Computed values

1. tetragonal Ru-Au-Zn compound RuAu2Zn5 in I4/mmm: DFT-r2SCAN energy above the convex hull 29 meV atom⁻¹, cohesive energy Ec 2.74 eV per atom, Fermi-level density of states 0.31 per eV per atom, band value of the electronic specific heat coefficient 5.76 mJ/(mol K²), calculated density 11.67 g cm⁻³, energy of formation including the spin-orbit interaction -0.181 eV per atom
2. MnZn15 in P-6m2: DFT-r2SCAN energy above the convex hull 7 meV atom⁻¹, cohesive energy Ec 1.60 eV per atom, Fermi-level density of states 0.21 per eV per atom, band value of the electronic specific heat coefficient 8.2 mJ/(mol K²), calculated density 7.65 g cm⁻³
3. orthorhombic calcium silver phosphide (CaAg4P2) in Cmmm: DFT-r2SCAN energy above the convex hull 61 meV atom⁻¹, cohesive energy Ec 3.25 eV per atom, Fermi-level density of states 0.25 per eV per atom, band value of the electronic specific heat coefficient 4.13 mJ/(mol K²), calculated density 6.89 g cm⁻³
4. tetragonal Pd-Al-Sn compound Pd9AlSn2 in P4/mmm: DFT-r2SCAN energy above the convex hull 23 meV atom⁻¹, cohesive energy Ec 4.45 eV per atom, Fermi-level density of states 0.61 per eV per atom, band value of the electronic specific heat coefficient 17.3 mJ/(mol K²), calculated density 10.89 g cm⁻³, energy of formation including the spin-orbit interaction -0.523 eV per atom
5. tetragonal Ir-In-Sn compound Ir5In2Sn5 in I4mm: DFT-r2SCAN energy above the convex hull 29 meV atom⁻¹, cohesive energy Ec 4.99 eV per atom, Fermi-level density of states 0.54 per eV per atom, band value of the electronic specific heat coefficient 15.4 mJ/(mol K²), calculated density 12.4 g cm⁻³, energy of formation including the spin-orbit interaction -0.244 eV per atom
6. tetragonal iron nickel antimonide (FeNi5Sb) in P4/mmm: DFT-r2SCAN energy above the convex hull 91 meV atom⁻¹, cohesive energy Ec 4.41 eV per atom, Fermi-level density of states 0.61 per eV per atom, band value of the electronic specific heat coefficient 10.08 mJ/(mol K²), calculated density 8.68 g cm⁻³, energy of formation including the spin-orbit interaction -0.055 eV per atom
7. Ti2IrPdAl2 in P-6m2: DFT-r2SCAN energy above the convex hull 82 meV atom⁻¹, cohesive energy Ec 5.43 eV per atom, Fermi-level density of states 0.77 per eV per atom, band value of the electronic specific heat coefficient 10.98 mJ/(mol K²), calculated density 8.25 g cm⁻³, energy of formation including the spin-orbit interaction -0.795 eV per atom
8. Ni6Sn2P in P-62m: DFT-r2SCAN energy above the convex hull 73 meV atom⁻¹, cohesive energy Ec 4.45 eV per atom, Fermi-level density of states 0.24 per eV per atom, band value of the electronic specific heat coefficient 5.04 mJ/(mol K²), calculated density 8.76 g cm⁻³, energy of formation including the spin-orbit interaction -0.248 eV per atom